monoclinic thallium dihydrogen phosphate (space group P21/c, No. 14) by r2SCAN shifted to the HSE06 gap → photon energy at which the direct absorption coefficient reaches 1 μm⁻¹ 5.61 eV, computed onset–gap separation (E_onset − E_gap) 0.09 eV, photon energy at which the direct absorption coefficient reaches 10 μm⁻¹ 6.17 eV, α_direct at λ = 589 nm 0.00 per μm, limiting efficiency of a 0.5-micrometre-thick solar cell based on the direct absorption spectrum 0.0 %
tetragonal Hg2CdF6 (space group P42/mnm, No. 136) by r2SCAN shifted to the HSE06 gap → photon energy at which the direct absorption coefficient reaches 1 μm⁻¹ 3.81 eV, computed onset–gap separation (E_onset − E_gap) 0.94 eV, photon energy at which the direct absorption coefficient reaches 10 μm⁻¹ 5.13 eV, α_direct at λ = 589 nm 0.00 per μm, limiting efficiency of a 0.5-micrometre-thick solar cell based on the direct absorption spectrum 1.2 %